Computed values

r²SCAN predicts that Ag$_{2}$AsS$_{2}$ (C2/m) has a vib. entropy (50 K) of 43.0 J/(mol K), a vib. entropy (100 K) of 90.0 J/(mol K), a vib. entropy (200 K) of 158.0 J/(mol K), a vib. entropy (298 K) of 203.0 J/(mol K), a vib. entropy (600 K) of 287.5 J/(mol K) and a vib. entropy (1000 K) of 350.5 J/(mol K). r²SCAN+U+rVV10 predicts that Na$_{3}$MoCl$_{6}$ (P$\bar{3}$1c) has a vib. entropy (50 K) of 43 J/(mol K), a vib. entropy (100 K) of 124 J/(mol K), a vib. entropy (200 K) of 257 J/(mol K), a vib. entropy (298 K) of 348 J/(mol K), a vib. entropy (600 K) of 516 J/(mol K) and a vib. entropy (1000 K) of 642 J/(mol K). r²SCAN predicts that Mg15Si (P-6m2) has a vib. entropy (50 K) of 34 J/(mol K), a vib. entropy (100 K) of 142 J/(mol K), a vib. entropy (200 K) of 349 J/(mol K), a vib. entropy (298 K) of 493 J/(mol K), a vib. entropy (600 K) of 762 J/(mol K) and a vib. entropy (1000 K) of 963 J/(mol K). r²SCAN+rVV10 gives Cs$_{4}$HF$_{3}$ (Pm$\bar{3}$m) a vib. entropy (50 K) of 76.0 J/(mol K), a vib. entropy (100 K) of 162.4 J/(mol K), a vib. entropy (200 K) of 272.0 J/(mol K), a vib. entropy (298 K) of 343.2 J/(mol K), a vib. entropy (600 K) of 475.2 J/(mol K) and a vib. entropy (1000 K) of 575.2 J/(mol K). r²SCAN predicts that Sr$_{2}$TiRuO$_{6}$ (I4/m) has a vib. entropy (50 K) of 13 J/(mol K), a vib. entropy (100 K) of 54 J/(mol K), a vib. entropy (200 K) of 142 J/(mol K), a vib. entropy (298 K) of 216 J/(mol K), a vib. entropy (600 K) of 370 J/(mol K) and a vib. entropy (1000 K) of 492 J/(mol K). r²SCAN gives Y2CoGa8 (P4/mmm) a vib. entropy (50 K) of 44 J/(mol K), a vib. entropy (100 K) of 143 J/(mol K), a vib. entropy (200 K) of 298 J/(mol K), a vib. entropy (298 K) of 400 J/(mol K), a vib. entropy (600 K) of 587 J/(mol K) and a vib. entropy (1000 K) of 726 J/(mol K). r²SCAN+U predicts that LaMnSbO$_{6}$ (P312) has a vib. entropy (50 K) of 12.6 J/(mol K), a vib. entropy (100 K) of 42.3 J/(mol K), a vib. entropy (200 K) of 108.0 J/(mol K), a vib. entropy (298 K) of 167.4 J/(mol K), a vib. entropy (600 K) of 299.7 J/(mol K) and a vib. entropy (1000 K) of 408.6 J/(mol K). r²SCAN+rVV10 gives AsOF (Cc) a vib. entropy (50 K) of 13.5 J/(mol K), a vib. entropy (100 K) of 30.9 J/(mol K), a vib. entropy (200 K) of 59.1 J/(mol K), a vib. entropy (298 K) of 80.7 J/(mol K), a vib. entropy (600 K) of 126.3 J/(mol K) and a vib. entropy (1000 K) of 162.9 J/(mol K). r²SCAN gives LaCr4Se8 (R-3m) a vib. entropy (50 K) of 57 J/(mol K), a vib. entropy (100 K) of 168 J/(mol K), a vib. entropy (200 K) of 346 J/(mol K), a vib. entropy (298 K) of 465 J/(mol K), a vib. entropy (600 K) of 686 J/(mol K) and a vib. entropy (1000 K) of 850 J/(mol K). r²SCAN+U predicts that FeH2P2O7 (C2/c) has a vib. entropy (50 K) of 11 J/(mol K), a vib. entropy (100 K) of 43 J/(mol K), a vib. entropy (200 K) of 112 J/(mol K), a vib. entropy (298 K) of 170 J/(mol K), a vib. entropy (600 K) of 312 J/(mol K) and a vib. entropy (1000 K) of 440 J/(mol K). r²SCAN predicts that gamma-Mg$_{2}$GeO$_{4}$ has a vib. entropy (50 K) of 2.1 J/(mol K), a vib. entropy (100 K) of 13.3 J/(mol K), a vib. entropy (200 K) of 53.9 J/(mol K), a vib. entropy (298 K) of 96.6 J/(mol K), a vib. entropy (600 K) of 196.7 J/(mol K) and a vib. entropy (1000 K) of 280.7 J/(mol K). In the lab, MgS (cubic, Fm-3m) shows a standard entropy of 50.3 J/(mol K) (298 K). r²SCAN gives MgS (R3m) a vib. entropy (50 K) of 3.6 J/(mol K), a vib. entropy (100 K) of 13.2 J/(mol K), a vib. entropy (200 K) of 33.8 J/(mol K), a vib. entropy (298 K) of 50.2 J/(mol K), a vib. entropy (600 K) of 82.6 J/(mol K) and a vib. entropy (1000 K) of 107.4 J/(mol K). r²SCAN+rVV10 gives GaSiTe (R$\bar{3}$m) a vib. entropy (50 K) of 14.4 J/(mol K), a vib. entropy (100 K) of 36.9 J/(mol K), a vib. entropy (200 K) of 73.5 J/(mol K), a vib. entropy (298 K) of 99.3 J/(mol K), a vib. entropy (600 K) of 148.8 J/(mol K) and a vib. entropy (1000 K) of 186.6 J/(mol K). r²SCAN predicts that Ba5Rh2O9 (P321) has a vib. entropy (50 K) of 50 J/(mol K), a vib. entropy (100 K) of 142 J/(mol K), a vib. entropy (200 K) of 309 J/(mol K), a vib. entropy (298 K) of 435 J/(mol K), a vib. entropy (600 K) of 693 J/(mol K) and a vib. entropy (1000 K) of 891 J/(mol K). As measured, Ca3N2 (hexagonal) has a standard entropy of 105 J/(mol K). r²SCAN gives β-Ca$_{3}$N$_{2}$ a vib. entropy (50 K) of 5.5 J/(mol K), a vib. entropy (100 K) of 25.5 J/(mol K), a vib. entropy (200 K) of 74.0 J/(mol K), a vib. entropy (298 K) of 114.0 J/(mol K), a vib. entropy (600 K) of 194.0 J/(mol K) and a vib. entropy (1000 K) of 256.0 J/(mol K). r²SCAN predicts that Ba2NbN3 (C2/c) has a vib. entropy (50 K) of 22.2 J/(mol K), a vib. entropy (100 K) of 60.6 J/(mol K), a vib. entropy (200 K) of 123.6 J/(mol K), a vib. entropy (298 K) of 169.8 J/(mol K), a vib. entropy (600 K) of 263.4 J/(mol K) and a vib. entropy (1000 K) of 337.2 J/(mol K). Experimentally, PbS (galena, Fm-3m) has a standard entropy of 21.84 cal/(mol K) (298.15 K). r²SCAN+rVV10 predicts that PbS (P63mc) has a vib. entropy (50 K) of 19.2 J/(mol K), a vib. entropy (100 K) of 41.6 J/(mol K), a vib. entropy (200 K) of 71.6 J/(mol K), a vib. entropy (298 K) of 90.6 J/(mol K), a vib. entropy (600 K) of 124.8 J/(mol K) and a vib. entropy (1000 K) of 150.2 J/(mol K). r²SCAN+rVV10 gives CsKSiSeS2 (C2/m) a vib. entropy (50 K) of 42.6 J/(mol K), a vib. entropy (100 K) of 97.2 J/(mol K), a vib. entropy (200 K) of 173.4 J/(mol K), a vib. entropy (298 K) of 225.6 J/(mol K), a vib. entropy (600 K) of 324.6 J/(mol K) and a vib. entropy (1000 K) of 399.6 J/(mol K). r²SCAN gives Ho2Zn(SO4)2(TeO3)2 (P-1) a vib. entropy (50 K) of 38 J/(mol K), a vib. entropy (100 K) of 126 J/(mol K), a vib. entropy (200 K) of 292 J/(mol K), a vib. entropy (298 K) of 426 J/(mol K), a vib. entropy (600 K) of 722 J/(mol K) and a vib. entropy (1000 K) of 968 J/(mol K). r²SCAN+U gives TiTa$_{2}$O$_{6}$ (P4$_{2}$/mnm) a vib. entropy (50 K) of 12.6 J/(mol K), a vib. entropy (100 K) of 43.2 J/(mol K), a vib. entropy (200 K) of 113.4 J/(mol K), a vib. entropy (298 K) of 175.5 J/(mol K), a vib. entropy (600 K) of 310.5 J/(mol K) and a vib. entropy (1000 K) of 420.3 J/(mol K). Measurements on Ir2S3 (Pbcn) find a standard entropy of 97 J/(mol K) (orthorhombic). r²SCAN gives Ir$_{2}$S$_{3}$ (Pbcn) a vib. entropy (50 K) of 6.5 J/(mol K), a vib. entropy (100 K) of 27.5 J/(mol K), a vib. entropy (200 K) of 75.0 J/(mol K), a vib. entropy (298 K) of 113.5 J/(mol K), a vib. entropy (600 K) of 193.5 J/(mol K) and a vib. entropy (1000 K) of 255.5 J/(mol K). r²SCAN+U gives YMnGeO$_{5}$ (P$\bar{1}$) a vib. entropy (50 K) of 8.0 J/(mol K), a vib. entropy (100 K) of 33.6 J/(mol K), a vib. entropy (200 K) of 95.2 J/(mol K), a vib. entropy (298 K) of 148.8 J/(mol K), a vib. entropy (600 K) of 266.4 J/(mol K) and a vib. entropy (1000 K) of 363.2 J/(mol K). r²SCAN predicts that CuGeAsSe (R3m) has a vib. entropy (50 K) of 17.2 J/(mol K), a vib. entropy (100 K) of 49.6 J/(mol K), a vib. entropy (200 K) of 103.2 J/(mol K), a vib. entropy (298 K) of 139.6 J/(mol K), a vib. entropy (600 K) of 207.2 J/(mol K) and a vib. entropy (1000 K) of 257.6 J/(mol K). Experimentally, ZrO2 (baddeleyite, P21/c) has a standard entropy of 50.4 J/(mol K). r²SCAN predicts that orthorhombic-I ZrO2 (Pbca) has a vib. entropy (50 K) of 1.5 J/(mol K), a vib. entropy (100 K) of 9.3 J/(mol K), a vib. entropy (200 K) of 30.6 J/(mol K), a vib. entropy (298 K) of 50.7 J/(mol K), a vib. entropy (600 K) of 95.1 J/(mol K) and a vib. entropy (1000 K) of 131.7 J/(mol K).